According to r2SCAN+rVV10, NaNi4Cd8 (I4/mmm) (partner: Mg(0001), face: (1 1 0)) has a work of adhesion to Mg(0001) by r2SCAN+rVV10 of 1.86 J/m² and a wetting ratio with Mg(0001) by r2SCAN+rVV10 of 1.311.